Simulation summary

HSEsol run on Ag2InBS4 (I-4) finished: net magnetic moment = 0.00 μB per formula unit